Simulation summary

When SrPd2Bi2 intermetallic (P4/nmm) is calculated with r²SCAN+rVV10, the plasma frequency is 3.98 eV, the rms Fermi velocity is 5.67 ×10⁵ m/s, the resistivity times mean free path is 19.4 ×10⁻¹⁶ Ω m², the lowest plasma frequency is 2.28 eV, the highest plasma frequency is 4.60 eV and the resistivity times mean free path along best axis is 14.9 ×10⁻¹⁶ Ω m².
We ran r2SCAN on CrPd6Zn intermetallic (P4/mmm) and found that its log moment slope with log volume is 0.70 and its hydrostatic bulk modulus is 169 GPa.
We ran r²SCAN+SOC on Tl4GeS4 (Cc) and found that its undoped Seebeck coefficient with scattering by density of states (900 K) is -603 μV/K.
When Y3Pd4Al7 intermetallic (C2/m) is calculated with r2SCAN, the mean Bader basin volume (Y) is 15.5 Å³, the mean Bader basin volume (Pd) is 30.4 Å³ and the mean Bader basin volume (Al) is 12.6 Å³.
We ran r2SCAN on N on O's site next to Sc on Zr's site in monoclinic ZrO2 (P21/c) (remark: the host may rearrange around N_O–Sc_Zr(+3)) and found that its binding energy (positive if they attract) (N_O(+4) + Sc_Zr(-1) → N_O–Sc_Zr(+3)) is 1.24 eV.
We ran r²SCAN+SOC on positive charge carriers (holes) in rubidium copper vanadium sulfide Rb2CuVS4 (Fddd) (remark: The undoped crystal's own electrons and holes change the coefficient by 10 μV/K or more up to 10¹⁸ per cm³ at 900 K, and the second set's often at heavier doping and lower temperature too. Those values hang on the gap, and on giving electrons and holes the same relaxation time. r2SCAN usually makes a gap too narrow) and found that its Seebeck coefficient at 900 K (doping 1e+18 per cm³) is 785 μV/K, its Seebeck coefficient at 900 K (doping 1e+19 per cm³) is 604 μV/K, its Seebeck coefficient at 900 K (doping 1e+20 per cm³) is 406 μV/K and its Seebeck coefficient at 900 K (doping 1e+21 per cm³) is 208 μV/K.
When Cd4S2SeTe (I-42m) is calculated with PET-MAD-S 1.6+D3(BJ) (machine-learned potential), the volume is 28 Å³ per atom.
When ScNi6Sn6 intermetallic (P6/mmm) is calculated with r2SCAN, the quadrupole coupling size (Ni) is 7.40 MHz and the highest NQR line (Ni) is 4.12 MHz.
When GdY3V4O16 (C222) is calculated with r2SCAN, the isochoric specific heat at 298 K is 0.502 J/(g K).
When the francium rubidium iodide FrRb4I5 (R-3m) is calculated with r²SCAN+rVV10, the electron mass (in the ab plane) is 0.36 m_e and the electron mass (along c) is 0.45 m_e.
When conduction electrons in wurtzite-derived MoZn3N4 is calculated with HSE06+SOC, the Seebeck coefficient at 600 K (doping 1e+18 per cm³) is -773 μV/K, the Seebeck coefficient at 600 K (doping 1e+19 per cm³) is -574 μV/K, the Seebeck coefficient at 600 K (doping 1e+20 per cm³) is -377 μV/K and the Seebeck coefficient at 600 K (doping 1e+21 per cm³) is -184 μV/K.
We ran PBEsol on TaV2Mo2Si10 (I4/mmm) and found that its volume is 13 Å³ per atom.